orthorhombic GdYO3 (space group Pnma) was studied in DFT-r2SCAN, where its energy above hull (E_hull) equals 76 meV/atom, its atomisation energy per atom equals 7.05 eV atom⁻¹ and its calculated density equals 6.80 g/cm3.

Within r²SCAN+rVV10, orthorhombic CaTiO3(010) on top of orthorhombic Y3TaO7(010) is found to have an ideal work of separation (W_sep) of 1.57 J/m², a shortest distance across the interface of 1.80 angstrom and a potential step due to the interface dipole of 0.135 eV.

Within DFT-r2SCAN, the (10-11) rhombohedral BaNi2Ga surface (space group R-3m) (Ga termination above Ni and, on the other side, Ni termination above Ba) is found to have an average surface formation energy of 1.15 J/m² and an isotropic part of the mean tensile surface stress of 0.2 N/m.

tetragonal LiSrN (space group P4_2/mmc) was studied in DFT-HSE06, where its calculated bandgap energy equals 1.15 eV.

Within DFT-r2SCAN, hexagonal Hf4ZnInC2 (space group P-6m2) (remark: metallic, and in good metals electrons carry most of the heat) is found to have a bulk/shear modulus ratio of 1.72, a speed of sound (longitudinal) of 4.63 km/s, a transverse sound velocity of 2.65 km/s, an average acoustic velocity of 2.95 km/s, a Debye temperature (Θ_D) of 341 K and a κ_min of 0.84 W/(m·K).

Within DFT-r2SCAN, CrCoRh2 (space group Pmmm) is found to have an absorption cross section per particle volume (C_abs/V) for a small sphere immersed in water, 400 to 700 nm of 11 μm²/μm³ and an absorption cross section per particle volume (C_abs/V) for a small sphere immersed in water, 700 to 1350 nm of 2.8 μm²/μm³.

orthorhombic Y2ZnTe4 (space group Pnma) was studied in r²SCAN+rVV10 shifted to the HSE06 gap, where its long-wavelength index of refraction equals 2.79, its optical permittivity ε_opt equals 7.79, its index of refraction at 589 nm equals 3.26, its long-wavelength birefringence equals 0.007, its birefringence value (Δn) at λ = 589 nm equals 0.050 and its absorption threshold for vertical transitions at α = 1 μm⁻¹ equals 2.28 eV.

the (001) tetragonal Cs2CaH4 surface (space group I4/mmm) was studied in DFT-r2SCAN, where its surface ionisation energy equals 3.67 eV.